{"compound": "AgBrCl6", "space_group": "No. 2", "method": "r2SCAN+rVV10", "energy above the hull (EAH) [meV/atom]": 85, "cohesive energy of the solid [eV/atom]": 1.81, "volumetric mass density [g/cm3]": 3.29}
{"compound": "CrTc2O8", "space_group": "No. 12", "method": "r2SCAN+rVV10", "d_interlayer (bulk) [Å]": 5.56, "shortest distance between atoms in adjacent layers [Å]": 2.80}
{"compound": "SrCaTi2N4", "space_group": "P4mm", "method": "DFT (r2SCAN)", "elastic constant C11 [GPa]": 187, "elastic constant C12 [GPa]": 173, "elastic constant C13 [GPa]": 79.6, "elastic constant C33 [GPa]": 210, "elastic constant C44 [GPa]": 53.2, "elastic constant C66 [GPa]": 131}
{"compound": "PbAc2Br8", "space_group": "No. 12", "method": "r2SCAN+SOC", "VB spin splitting [meV]": 0.00, "valence-band spin-splitting constant [eV Å]": 0.00, "conduction-band spin splitting [meV]": 0.00, "spin-splitting parameter α of the conduction band [eV Å]": 0.00}
{"compound": "rorisite (CaFCl)", "system": "+1.2% isotropic strain within the (001) plane", "method": "DFT (r2SCAN)", "remark": "without LO-TO splitting", "highest Γ-point phonon frequency [1/cm]": 342}
{"compound": "YScN2", "space_group": "No. 5", "system": "neutral vacant N site (site 1 of 3), periodic cell with 36 atoms", "method": "DFT (r2SCAN)", "theoretical maximum gap around the Fermi energy [eV]": 0.461, "theoretical HOMO-LUMO gap [eV]": 0.000}
{"compound": "Li3Sc3HfSe8", "space_group": "R-3m", "method": "hybrid DFT (HSE06)", "theoretical VBM–CBM gap [eV]": 1.77}
{"compound": "Ti8C3As2N3", "space_group": "P-3m1", "method": "DFT (r2SCAN)", "reflectance at a wavelength of 450 nm [%]": 46, "reflectance at a wavelength of 550 nm [%]": 51, "reflectance at a wavelength of 633 nm [%]": 58, "reflectance at a wavelength of 650 nm [%]": 58}
{"compound": "(H3O)SbF6", "space_group": "No. 199", "method": "r2SCAN+rVV10", "energy above the hull (EAH) [meV/atom]": 0.0, "cohesive energy of the solid [eV/atom]": 3.66, "volumetric mass density [g/cm3]": 3.44, "DFT+SOC formation energy [eV/atom]": -2.025}
{"compound": "Hf6NiSb2", "space_group": "P-62m", "method": "DFT (r2SCAN)", "highest phonon energy ħω_max [meV]": 30}
{"compound": "CuMn5Se8", "space_group": "No. 216", "method": "DFT (r2SCAN)", "magnetic polarization J [T]": 0.78, "electron spin polarisation at εF [%]": 100}
{"compound": "CoNi9Zn2", "space_group": "No. 123", "method": "r2SCAN+SOC", "magnetocrystalline anisotropy K [MJ/m³]": 0.35, "magnetic anisotropy energy (MAE) [meV per magnetic atom]": 0.028, "magnetic hardness parameter κ": 1.03, "theoretical (BH)_max [kJ/m³]": 81, "spin magnetization [T]": 0.64}